r2SCAN predicts that MgNi4Cu (F-43m) has a mean-field transition temperature TMF of 250 K and an asymptotic Curie temperature of 249 K.
HSE06 predicts that C54-TiSi2(311)/Si(111) interface with interstitial F (1.3×10¹⁴ per cm²) (remark: another sort of site lies lower; the contact is strongly strained; an idealized interface; the same calculation in r2SCAN failed its lab check) has an E_rel of an interstitial in bulk Si vs. the main interface site of 1.38 eV, an energy at the substitutional site in the second Si atomic layer relative to the main interface site of -0.17 eV, an E_rel of the interface interstitial vs. the main interface site of 0.00 eV and an interstitial site energy in the bulk-like region of C54-TiSi2 with respect to the main interface site of 2.26 eV.
r²SCAN+rVV10 predicts that tetragonal Ba4HfAs4 (P42/nmc) has a barium 5p occupation number per atom of 6.0, a band center ε_5p − E_VBM of occupied Ba states of -13.24 eV, a hafnium 5d occupation number per atom of 3.0, an arsenic 4s occupation number per atom of 1.7, a band center ε_4s − E_VBM of occupied As states of -9.31 eV and an arsenic 4p occupation number per atom of 4.6.
r²SCAN+rVV10 gives La6AuTe2 (P-62m) a spin contribution to the total magnetic moment with SOC of 1.49 μB per formula unit.
r2SCAN gives tetragonal Sc2CoIr (P4/mmm) a colour parameter L* of 72, a colour parameter a* of 5, a colour coordinate b* of -1 and a chroma C* of 5.
r2SCAN predicts that rhombohedral NaScNb(PO4)3 (R3c) has an electric field gradient Vzz at P of -3.79 ×10²¹ V/m² and a (Vxx − Vyy)/Vzz at the P site of 0.67.
r2SCAN gives monoclinic Ba2Pd(PO4)2 (C2/m) an oxygen 2p occupation number per atom of 5.1 and a band center ε_2p − E_VBM of occupied O states of -3.51 eV.
PBEsol gives rhombohedral CdGaSbSe (R3m) a wavenumber of the lowest-lying optical phonon at the Brillouin zone centre (negative if imaginary) of 37.96 cm-1.